With r2SCAN+rVV10, we obtain for Ba4Mo9S22 (P-1, triclinic) a total magnetic moment of 0.00 μB/formula unit.
With DFT-r2SCAN, we obtain for TiW (Pm-3m, cubic) a total magnetic moment of 0.00 μB/formula unit.